Calculated properties

Pd₅In₂Sn intermetallic (#139) by r2SCAN -> interband ε2 (3 eV) 8.8, interband ε2 (5 eV) 7.0
BaZn₂(AsO₄)₂ (#14) by r2SCAN + SOC -> valence spin splitting 0.00 meV, valence spin splitting coefficient α 0.00 eV Å, conduction spin splitting 0.00 meV, conduction spin splitting coefficient α 0.00 eV Å
barium niobium oxide Ba₂Nb₅O₉ (#123) by HSE06 -> density of states within about 0.4 eV of the Fermi level 0.113 states/eV per atom
cesium rubidium aluminum fluoride Cs₂RbAl₃F₁₂ (#166) by r2SCAN -> mean Bader charge (Cs) 0.95 e, mean Bader charge (Rb) 0.91 e, mean Bader charge (Al) 2.64 e, mean Bader charge (F) -0.89 e
nickel selenide NiSe₂ (#164), +2.4% biaxial strain in the (0001) plane by rVV10 -> lowest optical phonon at the zone centre (negative if imaginary) 105.3 cm⁻¹
calcium copper nickel telluride CaCuNiTe₃ (#129) by r2SCAN -> volume 27.8 Å³/atom
LaInBi₂ intermetallic (#123) by r2SCAN+rVV10 -> electrons per atom (filled shells, La 5d) 2.3, band centre from the Fermi level (filled shells, La 5d) -1.95 eV, electrons per atom (filled shells, La 4f) 0.2, band centre from the Fermi level (filled shells, La 4f) -1.26 eV, electrons per atom (filled shells, In 5s) 1.5, band centre from the Fermi level (filled shells, In 5s) -4.62 eV
ordered Ba₀.₅Sr₀.₅AgTeF (#99), point defect Vac_Te, site 1a at 0 0 0.81 by DD-RSH-CAM (remark: further charges may be stable) -> transition level above valence band (+2/0) 1.02 eV, transition level below conduction band (+2/0) 1.85 eV, transition level above valence band (0/-1) 2.44 eV, transition level below conduction band (0/-1) 0.42 eV, transition level above valence band (-1/-2) 2.68 eV, transition level below conduction band (-1/-2) 0.19 eV